## TiSnO3 (P21/m), interstitial H
r²SCAN+rVV10 with HSE06 band edges results
remark: further charges may be stable
emission width at 300 K (hole capture at charge 0): 0.59 eV

## YBO₂Se (Cmc2₁), Se_{O} center, position 4a, x/a = 0, y/b = 0.12, z/c = 0.52
r²SCAN with HSE06 band edges results
emission width at 300 K (electron capture at charge +1): 0.60 eV

## La5O2NS4 (C2/m), O vacancy, site 4i at 0.5 0 0.09
r²SCAN with HSE06 band edges results
remark: further charges may be stable
emission width at 300 K (hole capture at charge +1): 0.44 eV

## Sr₂SnS₄ (Ama2), Sr_{Sn} center
r²SCAN+rVV10 with HSE06 band edges results
emission width at 300 K (electron capture at charge +2): 0.70 eV

## tetragonal barium yttrium tantalate, V_{O} center, reduced coordinates (0, 0, 0.26), position 4e
r²SCAN with HSE06 band edges results
remark: further charges may be stable
emission width at 300 K (hole capture at charge +1): 0.60 eV

## Sr₂ScSbO₆ (P2₁/c), W_{Sb} center
r²SCAN with HSE06 band edges results
remark: further charges may be stable
emission width at 300 K (hole capture at charge 0): 0.73 eV

## Cs₂LiAl₃F₁₂ (R-3m), V_{F} center, Wyckoff position 18h (0.14, 0.86, 0.93)
r²SCAN with HSE06 band edges results
emission width at 300 K (hole capture at charge 0): 0.97 eV

## Sr₂LaGaO₅ (Fmmm), Mg_{La} center
r²SCAN with HSE06 band edges results
emission width at 300 K (electron capture at charge 0): 0.68 eV

## KBaYSi₂O₇ (P2₁/c), Na_{Ba} center
r²SCAN with HSE06 band edges results
remark: further charges may be stable
emission width at 300 K (electron capture at charge 0): 0.77 eV

## Li2ZnSnSe4 (Pc), Cu on Zn's site
r²SCAN with HSE06 band edges results
emission width at 300 K (electron capture at charge 0): 0.26 eV

## tetragonal scheelite BVO, Vac_{O} center
r²SCAN with HSE06 band edges results
remark: further charges may be stable
emission width at 300 K (hole capture at charge +1): 0.65 eV

## ordered MgSe₀.₅S₀.₅ (P3m1), V_{Mg} center, position 1a, x/a = 0, y/b = 0, z/c = 0
r²SCAN with HSE06 band edges results
emission width at 300 K (electron capture at charge -1): 0.43 eV

## ZnBe₃Te₄ (P-43m), V_{Te} center
r²SCAN with HSE06 band edges results
remark: further charges may be stable
emission width at 300 K (electron capture at charge +2): 0.36 eV

## monoclinic GaAlO3 (C2/m), interstitial Al
r²SCAN with HSE06 band edges results
remark: further charges may be stable
emission width at 300 K (hole capture at charge +1): 0.77 eV

## C (Fd-3m), Se on C's site
r²SCAN with HSE06 band edges results
emission width at 300 K (hole capture at charge +1): 0.59 eV

## V2Te2O9 (P21/c), N on O's site, site 4e at 0.19 0.64 0.95
r²SCAN with HSE06 band edges results
emission width at 300 K (electron capture at charge 0): 0.54 eV